DFT results

When S vacancy in ZrS3 (space group Cmcm) (site 8g at 0.2 0.91 0.25, in the growth that favours it most) is calculated with r2SCAN+rVV10 with HSE06 band edges, the E_form (EF at midgap) is 0.28 eV. We ran HSE06 hybrid DFT on substitutional F on the O site in a-O-In-Ga-Zn (14.3 at.% In, 14.3 at.% Ga and 14.3 at.% Zn, balance O) (arithmetic mean over sites, Fermi level at EV, with respect to molecular F₂ and molecular O₂) (remark: this method failed its lab check; a learned potential made the glass) and found that its ΔHf of the defect, charge state +1 is -3.40 eV. We ran HSE06 hybrid DFT on ordered AlP₀.₈₇₅As₀.₁₂₅ (space group P3m1) and found that its computed minimum direct band gap is 2.850 eV. We ran r2SCAN+D3(BJ) on CaS2C2O6F6 (space group R-3) (+1.2% biaxial strain in the (0001) plane) (remark: doubtful) and found that its directionally averaged hole effective mass (harmonic mean) is 6.047 m_e.